PBEsol predicts that tetragonal Al4Co3 (space group I4/mmm) (-0.75% biaxial strain in the (001) plane) has a strain normal to the (001) plane of 0.910 %. r²SCAN gives SnSi2 (space group I41/amd) (-2.25% biaxial strain in the (001) plane) a strain normal to the (001) plane of 1.712 %. HSE06 predicts that tetragonal BiAgF4 (space group I41/amd) (+1.6% biaxial strain in the (001) plane) has a strain normal to the (001) plane of -1.273 %. HSE06 predicts that tetragonal AlScN2 (space group P4/mmm) (+1.2% biaxial strain in the (001) plane) has a strain normal to the (001) plane of -0.798 %.